First-principles data

rev-vdW-DF2 run on ZnTeO4 [P2/c], +3.6% biaxial strain in the (010) plane finished: theoretical electronic band gap = 0.8 eV
DFT-r2SCAN run on lisitsynite (KSi2BO6) finished: band-gap shift per unit pressure = 86.5 meV/GPa, theoretical V(dE_g/dV) = -5.28 eV, theoretical change in the smallest direct energy gap per unit volumetric strain = -6.17 eV, K = 61.0 GPa